{"formula": "chalcopyrite GaSb₀.₅As₀.₅", "xc": "HSE06 + spin-orbit coupling", "σ_aa/τ at zero doping and T = 600 K [×10¹⁸ per Ω m s]": 0.00020, "σ_aa/τ at zero doping and T = 900 K [×10¹⁸ per Ω m s]": 0.010, "intrinsic c-axis conductivity normalised by the relaxation time τ at 600 K [×10¹⁸ per Ω m s]": 0.00021, "intrinsic c-axis conductivity normalised by the relaxation time τ at 900 K [×10¹⁸ per Ω m s]": 0.010}